Cu3TaTe3Se in R3m | r2SCAN and r2SCAN+rVV10 (remark: signs depend on the cell's orientation) | electrons' part of the Pockels coefficient (r22) -1.63 pm/V | electrons' part of the Pockels coefficient (r33) 0.89 pm/V | electrons' part of the Pockels coefficient (r51) -0.39 pm/V | electrons' part of the Pockels coefficient (r13) -0.37 pm/V
CdAlSbSe in R3m, temp. 300 K | r2SCAN+rVV10 | lattice thermal conductivity (a) 9.4 W/(m K) | lattice thermal conductivity (b) 9.4 W/(m K) | lattice thermal conductivity (c) 7.7 W/(m K)